We ran EAM (force field) on Pd3Pt2 (I4/mmm) and found that its unit cell volume (Z = 2) is 147.1 Å³.
When Pb2SnTiO6 (P4mm) is calculated with DFT (PBE), the unit cell volume is 138.4 Å³, the number of atoms in the cell is 10 and the volume per atom is 13.84 Å³.